DFT results

Y3Co2In3 in Amm2 by r2SCAN -> energy above the convex hull 110 meV/atom, cohesive energy 3.98 eV/atom, DOS at E_F 0.59 per eV per atom, unrenormalized Sommerfeld coefficient γ_0 11.12 mJ/(mol K²), density 6.72 g/cm³
tetragonal CePa8 in #139 by r2SCAN -> energy above the convex hull 43 meV/atom, cohesive energy 6.07 eV/atom, DOS at E_F 1.68 per eV per atom, unrenormalized Sommerfeld coefficient γ_0 35.64 mJ/(mol K²), density 14.53 g/cm³, ΔH_f (incl. SOC) 0.044 eV/atom